First-principles data

La2Zn4ThO4S5 (P-4m2) | r2SCAN meta-GGA | conventional cell volume (16 atoms) 297.9 Å³ | volume per atom 18.62 Å³
YHf4Mn5 (P4/mmm, tetragonal) | r2SCAN meta-GGA | conventional cell volume (Z = 1) 177.2 Å³ | volume per atom 17.72 Å³
SrAu5 (P6/mmm, hexagonal) | PET-OMat-S (machine-learned potential) | conventional cell volume 131.5 Å³ | number of formula units Z 1 | volume per atom 21.91 Å³
Sn2TeSe3 (P-3m1, trigonal) | r2SCAN+rVV10 | conventional cell volume 336.5 Å³ | number of atoms in the cell 12 | volume per atom 28.04 Å³
AgBiOSe (P4/nmm) | GGA-PBEsol | conventional cell volume (8 atoms) 147.9 Å³ | volume per atom 18.49 Å³
BaMgS2 (Cmcm, orthorhombic) | r2SCAN meta-GGA | conventional cell volume (16 atoms) 420.8 Å³ | volume per atom 26.30 Å³
Ni3Nb7O20 (Cm, monoclinic) | r2SCAN meta-GGA | conventional cell volume (60 atoms) 681.0 Å³
caesium auride (Cmcm, orthorhombic) | PET-OMAD-S (machine-learned potential) | conventional cell volume 302.8 Å³ | number of atoms in the cell 8
V4FeSi (P4/mcc, tetragonal) | GGA-PBE | conventional cell volume (12 atoms) 157.9 Å³ | volume per atom 13.16 Å³
Ti2GeSSe5 (P3m1) | rVV10 | conventional cell volume 200.5 Å³ | number of formula units Z 1
WMo7 (Im-3m) | r2SCAN meta-GGA | conventional cell volume 251.2 Å³ | number of atoms in the cell 16
RbPb2Cl5 (P2_1/c, monoclinic) | AM05 | conventional cell volume 930.2 Å³ | number of atoms in the cell 32
Sr2MnO3 (Immm, orthorhombic) | GGA-PBEsol | conventional cell volume (Z = 2) 170.6 Å³
mercury oxide (F-43m, cubic) | GGA-PBEsol | conventional cell volume 141.9 Å³ | number of atoms in the cell 8
InAlN2 (Pmm2, orthorhombic) | PET-OMAD-S (machine-learned potential) | conventional cell volume 153.6 Å³ | number of formula units Z 3
Cu2Pt3Ag4 (Imm2, orthorhombic) | r2SCAN meta-GGA | conventional cell volume (Z = 2) 276.3 Å³
C6H12Te2 (P-1) | r2SCAN+D3(BJ) | conventional cell volume (40 atoms) 459.9 Å³
La2AgZn5 (Cmcm, orthorhombic) | r2SCAN meta-GGA | conventional cell volume 671.4 Å³ | number of formula units Z 4
cubic perovskite BaMoO3 (Pm-3m) | GGA-PBE | conventional cell volume 66.95 Å³ | number of atoms in the cell 5 | volume per atom 13.39 Å³
In4Al2P3N3 (Cm) | GGA-PBEsol | conventional cell volume 432.3 Å³ | number of formula units Z 2 | volume per atom 18.01 Å³
CaLaRu2O6 (Fm-3m, cubic) | GGA-PBE | conventional cell volume 492.9 Å³ | number of atoms in the cell 40
TaNbO5 (Pmc2_1, orthorhombic) | r2SCAN meta-GGA | conventional cell volume 241.6 Å³ | number of formula units Z 2
Na3GdI2Br4 (C2, monoclinic) | r2SCAN meta-GGA | conventional cell volume 691.6 Å³ | number of atoms in the cell 20 | volume per atom 34.58 Å³
HfWO4 (P4/mmm, tetragonal) | SevenNet-l3i5 (machine-learned potential) | conventional cell volume (6 atoms) 65.73 Å³
HfSnO4 (Cmmm, orthorhombic) | PET-OMat-S (machine-learned potential) | conventional cell volume (12 atoms) 152.2 Å³
Rh4GaAlSn2 (Pmmm, orthorhombic) | HSE12s | conventional cell volume 119.6 Å³ | number of atoms in the cell 8
Mg2UNb3N6 (C2/m, monoclinic) | r2SCAN meta-GGA | conventional cell volume 267.8 Å³ | number of formula units Z 2 | volume per atom 11.16 Å³
SrIn4 (I4/mmm, tetragonal) | PET-MAD-S 1.6 (machine-learned potential) | conventional cell volume (10 atoms) 290.1 Å³ | volume per atom 29.01 Å³
B2 ScCu (Pm-3m, cubic) | rev-vdW-DF2 | conventional cell volume 33.89 Å³ | number of atoms in the cell 2
SrAlSn (P-6m2, hexagonal) | PET-OMat-S (machine-learned potential) | conventional cell volume 89.55 Å³ | number of formula units Z 1
Ge (P43212) | r2SCAN meta-GGA | conventional cell volume (12 atoms) 251.5 Å³
chromium monoarsenide (Pnma, orthorhombic) | r2SCAN+D4 | conventional cell volume 131.6 Å³ | number of formula units Z 4 | volume per atom 16.45 Å³